Calculated properties

Task: estimate the r2SCAN with HSE06 band edges result for O vacancy in La2Cu2O2TeS (P4mm) (remark: further charges may be stable).
Answer: number of singly occupied orbitals in the +2 charge state 0.00, number of singly occupied orbitals in the +1 charge state 1 and number of singly occupied orbitals in the 0 charge state 0.00